Simulation summary

formula & functional & remark & result \\
\hline
non-crystalline zirconium tantalum oxide (Ta/(Zr+Ta) = 0.3) & r²SCAN with HSE06's shift & a learned potential made the glass & calculated Tauc gap 4.844 eV; refractive index at 633 nm 2.171 \\
non-crystalline As-Se-Sb (35 at.% Se and 25 at.% Sb, balance As) & r²SCAN with HSE06's shift & a learned potential made the glass; this method failed a lab check: Tauc gap, between like materials & calculated Tauc gap 1.01 eV \\
amorphous Hf63Al19Zr18 oxide & r²SCAN with HSE06's shift & a learned potential made the glass & calculated Tauc gap 5.375 eV; refractive index at 633 nm 2.070 \\
amorphous Hf37Si27Al20Zr16 oxide & r²SCAN with HSE06's shift & a learned potential made the glass & calculated Tauc gap 5.51 eV; refractive index at 633 nm 1.879 \\
amorphous Hf50Mg50 oxynitride with 45% N & r²SCAN with HSE06's shift & a learned potential made the glass & calculated Tauc gap 3.531 eV; refractive index at 633 nm 2.201 \\
non-crystalline Se-Te-As-P (21 at.% Te, 18 at.% As and 9 at.% P, balance Se) & r²SCAN with HSE06's shift & a learned potential made the glass; this method failed a lab check: Tauc gap, between like materials & calculated Tauc gap 1.245 eV \\
non-crystalline niobium titanium barium silicon oxide (Ti/(Nb+Ti+Ba+Si) = 0.18, Ba/(Nb+Ti+Ba+Si) = 0.13, Si/(Nb+Ti+Ba+Si) = 0.1) & r²SCAN with HSE06's shift & a learned potential made the glass & calculated Tauc gap 4.242 eV; refractive index at 633 nm 2.098 \\
non-crystalline aluminum phosphorus oxide (Al$_{0.77}$P$_{0.23}$O$_{1.73}$) & r²SCAN with HSE06's shift & a learned potential made the glass & calculated Tauc gap 6.26 eV; refractive index at 633 nm 1.616 \\
amorphous Zr57Mg29La14 oxynitride with 50% N & r²SCAN with HSE06's shift & a learned potential made the glass & calculated Tauc gap 3.05 eV; refractive index at 633 nm 2.432 \\
non-crystalline hafnium aluminum lanthanum oxide (Al/(Hf+Al+La) = 0.4, La/(Hf+Al+La) = 0.08) & r²SCAN with HSE06's shift & a learned potential made the glass & calculated Tauc gap 5.688 eV; refractive index at 633 nm 1.943 \\
non-crystalline hafnium yttrium silicon oxide (Y/(Hf+Y+Si) = 0.19, Si/(Hf+Y+Si) = 0.1) & r²SCAN with HSE06's shift & a learned potential made the glass & calculated Tauc gap 5.558 eV; refractive index at 633 nm 2.036 \\
amorphous Al69Zn18Si13 oxide & r²SCAN with HSE06's shift & a learned potential made the glass & calculated Tauc gap 4.687 eV; refractive index at 633 nm 1.674 \\